Computed values

the Bethe-Salpeter equation (on r²SCAN's bands) gives Sn$_2$OF$_2$ (No. 12) a BSE binding energy of the lowest singlet exciton of 0.352 eV, an energy offset ΔE of the lowest optically bright exciton from the lowest singlet state of 0.000 meV, an energy difference ΔE between the first non-dark singlet state and the lowest singlet state of 0.000 meV, a total oscillator strength per unit volume of the lowest-energy bright exciton of 2.24 per nm³, a lowest bright exciton oscillator strength for optimally polarised light of 6.7 per nm³ and an E(S$_1$) − E(T$_1$) of 426.0 meV.

the Bethe-Salpeter equation (on r²SCAN's bands) gives CeNCl (P4/nmm) a BSE binding energy of the lowest singlet exciton of 0.451 eV, an energy offset ΔE of the lowest optically bright exciton from the lowest singlet state of 0.000 meV, a total oscillator strength per unit volume of the lowest-energy bright exciton of 0.63 per nm³, a lowest bright exciton oscillator strength for optimally polarised light of 0.9 per nm³ and an E(S$_1$) − E(T$_1$) of 147.9 meV.

the Bethe-Salpeter equation (on r²SCAN's bands) predicts that RbCa$_2$InCl$_6$ (No. 11) has a BSE binding energy of the lowest singlet exciton of 0.999 eV and a singlet-triplet splitting of the lowest excitons of 1348.7 meV.

the Bethe-Salpeter equation (on r²SCAN's bands) gives antifluorite K$_2$PdCl$_6$ (gap: HSE06) a BSE binding energy of the lowest singlet exciton of 1.002 eV, an energy offset ΔE of the lowest optically bright exciton from the lowest singlet state of 757 meV, a total oscillator strength per unit volume of the lowest-energy bright exciton of 0.21 per nm³, a lowest bright exciton oscillator strength for optimally polarised light of 0.2 per nm³ and an E(S$_1$) − E(T$_1$) of 311.5 meV.

the Bethe-Salpeter equation (on r²SCAN's bands) gives Tl$_3$In$_2$Cl$_7$ (No. 146) a BSE binding energy of the lowest singlet exciton of 0.709 eV, an energy offset ΔE of the lowest optically bright exciton from the lowest singlet state of 0.000 meV, a total oscillator strength per unit volume of the lowest-energy bright exciton of 1.87 per nm³, a lowest bright exciton oscillator strength for optimally polarised light of 5.6 per nm³ and an E(S$_1$) − E(T$_1$) of 620.7 meV.

the Bethe-Salpeter equation (on r²SCAN's bands) gives AgAuCl$_4$ (No. 15) a BSE binding energy of the lowest singlet exciton of 0.366 eV, an energy offset ΔE of the lowest optically bright exciton from the lowest singlet state of 89 meV and an E(S$_1$) − E(T$_1$) of 193.6 meV.

the Bethe-Salpeter equation (on r²SCAN's bands) predicts that Rb$_2$NaH$_2$(BH$_4$) (No. 156) has a BSE binding energy of the lowest singlet exciton of 1.305 eV, an energy offset ΔE of the lowest optically bright exciton from the lowest singlet state of 186 meV, a total oscillator strength per unit volume of the lowest-energy bright exciton of 4.99 per nm³, a lowest bright exciton oscillator strength for optimally polarised light of 7.5 per nm³ and an E(S$_1$) − E(T$_1$) of 393.1 meV.

the Bethe-Salpeter equation (on r²SCAN's bands) gives Cs$_3$Sb$_2$I$_6$Cl$_3$ (No. 164) a BSE binding energy of the lowest singlet exciton of 0.180 eV, an energy offset ΔE of the lowest optically bright exciton from the lowest singlet state of 0.000 meV, an energy difference ΔE between the first non-dark singlet state and the lowest singlet state of 0.000 meV, a total oscillator strength per unit volume of the lowest-energy bright exciton of 0.14 per nm³, a lowest bright exciton oscillator strength for optimally polarised light of 0.4 per nm³ and an E(S$_1$) − E(T$_1$) of 132.8 meV.